| Crystal | Symmetry | Case | Method | Remark | Result |
|---|---|---|---|---|---|
| Ga₂Ba₆TeO₁₂ | No. 69 | (001) slab | band alignment in G0W0 (on r2SCAN's bands) | - | ionisation energy of the most stable surface (G₀W₀) 4.51 eV; depth of the G0W0 quasiparticle conduction band edge below the vacuum level 0.04 eV |
| NaLiGa2Si4O12 | C2 | (100) surface | band alignment in G0W0 (on r2SCAN's bands) | a learned potential puts a cut that couldn't be used 0.23 J/m² lower | ionisation energy of the most stable surface (G₀W₀) 9.90 eV; E_vac − E_CBM (G0W0, most stable face) 1.87 eV |
| AlScCO | No. 186 | (10-10) slab | band alignment in G0W0 (on r2SCAN's bands) | - | ionisation energy of the most stable surface (G₀W₀) 4.87 eV; E_vac − E_CBM (G0W0, most stable face) 2.29 eV |
| ZrCa₃O₅ | No. 140 | (100) slab | band alignment in G0W0 (on r2SCAN's bands) | a learned potential puts a cut that couldn't be used 0.19 J/m² lower; the crystal distorts in a learned potential | ionisation energy of the most stable surface (G₀W₀) 3.99 eV; E_vac − E_CBM (G0W0, most stable face) -0.60 eV |